a-GeSeS (atomic ratio Ge:Se:S = 26:40:34) by r2SCAN meta-GGA (remark: a learned potential made the glass) -> static dielectric constant 7.116
CaMgPt$_2$Al (I-4m2, #119) by WC -> density of states within about 0.2 eV of the Fermi level 0.398 states/eV per atom
Al$_2$CO (R-3m, #166) by r2SCAN meta-GGA -> mean on site force constant (Al) 274 N/m, mean on site force constant (C) 345 N/m, mean on site force constant (O) 219 N/m
LiGdSe2 (I41/amd) by r2SCAN meta-GGA -> net magnetic moment 0.00 μB per atom
PrC₆N₉ (Cmcm) by HSE06 hybrid DFT (remark: 4f levels left out) -> theoretical band gap 4.87 eV
LaCuSnS$_3$ (P2$_1$/m, #11) by r2SCAN meta-GGA -> energy above hull 130 meV/atom, cohesive energy 4.50 eV/atom, density 4.82 g/cm³, formation energy with spin-orbit coupling -1.168 eV/atom
Ca$_2$ScSbO$_6$ (P2$_1$/c, #14), electrons in the conduction band by r²SCAN + spin-orbit coupling -> Seebeck coefficient at 300 K (doping 1e+18 per cm³) -479 μV/K, Seebeck coefficient at 300 K (doping 1e+19 per cm³) -286 μV/K, Seebeck coefficient at 300 K (doping 1e+20 per cm³) -140 μV/K, Seebeck coefficient at 300 K (doping 1e+21 per cm³) -52 μV/K
Cs$_2$CeTb$_2$Se$_6$ (C2/m, #12) by r²SCAN+rVV10 (remark: 4f levels left out) -> theoretical least direct gap 1.15 eV
ScIr$_2$Al$_3$ (P6/mmm, #191) by DFT (PBEsol) -> elastic constant C33 383.8 GPa, elastic constant C44 87.17 GPa, Drude plasma energy (mean over directions) 5.053 eV, Drude plasma energy (in the basal plane) 3.891 eV, Drude plasma energy (along c) 6.806 eV, resistivity times mean free path, ρλ (mean over directions) 11.42 10⁻¹⁶ Ω m²
WCo2RuP4 (P-6m2) by r2SCAN meta-GGA -> colour CIELAB (L*) 76, colour CIELAB (a*) 4, colour CIELAB (b*) 3, colour CIELAB (C*) 5
Th$_2$N$_2$Se (P6$_3$/mmc, #194) by HSE06 hybrid DFT -> theoretical least direct gap 2.43 eV, theoretical band gap with spin-orbit coupling 2.18 eV, theoretical least direct gap with spin-orbit coupling 2.40 eV
CaAg$_4$Al$_8$Si (P4mm, #99) by r2SCAN meta-GGA -> colour CIELAB (L*) 76, colour CIELAB (a*) 1, colour CIELAB (b*) -12, colour CIELAB (C*) 12